Simulation summary

With PBEsol, we obtain for Ba2ZnAsBi [P21/m] (-3% biaxial strain in the (010) plane) (remark: doubtful: the gap is so narrow that the bands may be crossed or inverted) a theoretical smallest direct gap of 0.024 eV.
With evGW@r2SCAN, we obtain for As2Ba2Hg [#36] (-2.4% biaxial strain in the (001) plane, other dimensions held) a theoretical smallest direct gap of 0.533 eV.
Calculations on wolframite-type indium vanadate [#13] with rSCAN yield a theoretical smallest direct gap of 1.916 eV.
With HSE06+D3(BJ), we obtain for Mo3S3Se2Te [#8] (+0.75% biaxial strain in the (001) plane) a theoretical smallest direct gap of 1.694 eV, an energy relative to the unstrained cell of 1.749 meV/atom and a mean in-plane stress, positive in tension of 1.974 GPa.
Calculations on ordered Hg0.4Mg0.6Te [#160] with HSE06 yield a theoretical smallest direct gap of 1.210 eV.
Calculations on ClF3Li2Pd [#38] with HISS yield a theoretical smallest direct gap of 3.400 eV.
With rVV10, we obtain for C4H8N2OS [#14] (at 4 GPa) (remark: doubtful: the cell isn't fully relaxed) a theoretical smallest direct gap of 2.564 eV.
Calculations on zincblende aluminum arsenide (+0.5% biaxial strain in the (111) plane) with DD-r2SCANH yield a theoretical smallest direct gap of 3.023 eV. In the lab, unstrained AlAs (F-43m) shows a smallest direct gap of 3.0 eV (298 K).
With HSE06, we obtain for SiGe3N4O2 [P1] (+3% biaxial strain in the (001) plane) a theoretical smallest direct gap of 4.577 eV and a mean in-plane stress, positive in tension of 7.359 GPa.
Calculations on KLaO2 [#194] (on the lattice of KYO2) with HSE06 yield a theoretical smallest direct gap of 4.794 eV.
Calculations on wurtzite silicon carbide with WC yield a theoretical smallest direct gap of 3.889 eV. Experimentally, SiC (cubic, F-43m) has a smallest direct gap of 6.0 eV (300 K).
With rVV10, we obtain for carbon diselenide [#136] (at 2 GPa) a theoretical smallest direct gap of 1.593 eV.
Calculations on the (0 0 1) surface plane of AgCsS3Te [#14] (4.1 Å film) with HISS+SOC yield a theoretical smallest direct gap of 1.551 eV.
With GW (G0W0@PBE), we obtain for 4H-tin disulfide a theoretical smallest direct gap of 2.363 eV. When SnS2 (CdI2 type, P-3m1) is measured, the smallest direct gap is 2.88 eV (single crystal, forbidden direct transitions, optical absorption).
Calculations on a 2D slab of Mo2S6W [#8] (1 layer) with GW (G0W0@r2SCAN) yield a theoretical smallest direct gap of 2.593 eV.
Calculations on S2SnTe2Ti [#5] with HSE06 yield a theoretical smallest direct gap of 1.809 eV and a hole mass (harmonic mean over directions) of 1.366 m_e.